Fe4IrPdGe2 (P-4m2)
functional: SevenNet-l3i5 (machine-learned potential)
remark: doubtful: it relaxed to a cell whose proportions differ from the given one's by over 8%
conventional cell volume (8 atoms): 104.5 Å³
volume per atom: 13.06 Å³

BiBr2I (C2/m)
functional: r2SCAN+D3(BJ)
cell volume: 619.1 Å³
number of formula units Z: 4

Zr4Al3C6 (P63/mmc)
functional: SevenNet-l3i5 (machine-learned potential)
unit cell volume: 324.7 Å³
number of formula units Z: 2
volume per atom: 12.49 Å³

Au7AgCuSn3 (Imm2)
functional: PBEsol
unit cell volume: 431.0 Å³
number of formula units Z: 2
volume per atom: 17.96 Å³

B4PAs2Sb (R3m)
functional: vdW-DF-cx
cell volume V (hexagonal axes, 24 atoms): 350.3 Å³

LaPtAl (I41md)
functional: r2SCAN
unit cell volume: 284.5 Å³
number of atoms in the cell: 12

PtFeCo3Ni3 (P4mm)
functional: AM05
volume of the conventional unit cell (Z = 1): 88.77 Å³

Li4In3GaSe8 (R3m)
functional: PET-MAD-S 1.6+D3(BJ) (machine-learned potential)
conventional cell volume (hexagonal axes): 1192 Å³
number of formula units Z: 3